| Formula | Symmetry | System | Theory | Remark | Result |
|---|---|---|---|---|---|
| tetragonal ordered BaHf0.5Ti0.5O3 | P4mm, #99 | aluminum-for-titanium substitution | r²SCAN with HSE06 band edges | - | transition level above valence band (0/-1) 0.92 eV; transition level below conduction band (0/-1) 3.13 eV |
| orthorhombic C4H16Cl6N2Sn | Pnnm, #58 | - | DFT-HSE06 | - | calculated band gap 4.28 eV |
| monoclinic K2MgPa2Se6 | C2/m, #12 | - | r²SCAN+rVV10 | - | energy above hull 30 meV/atom; cohesive energy 4.64 eV/atom; density 5.05 g/cm³; formation energy with spin-orbit coupling -1.589 eV/atom |
| monoclinic ordered CuAlSe0.5S1.5 | C2, #5 | chromium-for-copper substitution | DD-RSH-CAM | - | transition level above valence band (+2/+1) 0.93 eV; transition level below conduction band (+2/+1) 2.68 eV; transition level above valence band (+1/0) 1.79 eV; transition level below conduction band (+1/0) 1.82 eV; transition level above valence band (0/-1) 3.52 eV |
| Hf2CoGe2 | P4/mbm | (100) surface, 9.3 Å film | DFT-r2SCAN | - | mean distance to the nearest neighbour 2.509 Å; distance between the film's outermost nuclei 8.638 Å; shortest distance between two atoms 2.332 Å |
| rhombohedral SrSn3Te4 | R-3m, #166 | - | r²SCAN+rVV10 with independent particles and HSE06's gap, where absorption reaches 1 per μm | - | photon energy at which absorption reaches 1 per μm 1.02 eV |
| rhombohedral Ca2PtRh3 | R-3m, #166 | - | PET-OMat-S (machine-learned potential) | without LO-TO splitting | highest zone-center phonon frequency 244 cm⁻¹ |
| ThTa2O7 | C2/m | - | a fit to the RPA's screening (on r²SCAN's bands) | - | inverse range of the screening 1.42 Å⁻¹ |
| TiFe2Al | P4/mmm | - | DFT-PBEsol | - | lattice constant a 2.890 Å; lattice constant c 5.718 Å; density 6.484 g/cm³; mean distance to the nearest neighbour 2.494 Å; mean distance from Al to its 8 nearest neighbours 2.494 Å |
| monoclinic C4H12AlN | P21/c, #14 | - | r²SCAN+rVV10 | - | quadrupole coupling size (Al) 13.8 MHz; highest NQR line (Al) 3.75 MHz |
| monoclinic Sr2Y2O5 | C2/m, #12 | lattice parameters set to Sr2Sc2O5 values | DFT-HSE06 | - | lowest optical phonon at the zone centre (negative if imaginary) -132.3 cm⁻¹ |
| hexagonal AuSb | P63/mmc, #194 | - | G0W0 from r²SCAN | - | lifetime of electrons at 2 eV by G0W0 8.5 fs; inelastic mean free path of electrons at 2 eV by G0W0 8.1 nm; inelastic mean free path of electrons at 5 eV by G0W0 3.0 nm; lifetime of holes at 2 eV by G0W0 9.6 fs; inelastic mean free path of holes at 2 eV by G0W0 7.5 nm |
| Ti6Co16Si7 | Fm-3m | - | DFT-r2SCAN | - | rms displacement along one axis at 0 K (Ti) 0.044 Å; rms displacement along one axis at 0 K (Co) 0.037 Å; rms displacement along one axis at 0 K (Si) 0.044 Å |
| hexagonal IrB3 | P63/mmc, #194 | - | DFT-r2SCAN | - | absorption of a small sphere in water (400 to 700 nm) 19 μm²/μm³; absorption of a small sphere in water (700 to 1350 nm) 9.7 μm²/μm³ |
| rhombohedral Sm2Co5Ga2(10-11) surface | R-3m, #166 | terminated by Sm over Co and, on the other side, terminated by Co over Sm | DFT-r2SCAN | - | mean surface energy 1.54 J/m²; mean tensile surface stress averaged over directions 1.2 N/m |
| Hf2Pd2Cu2InAl | P-4m2 | - | DFT-r2SCAN | - | width of hyperbolic range 0.00 eV; mean interband ε2 from 800 to 2500 nm 27 |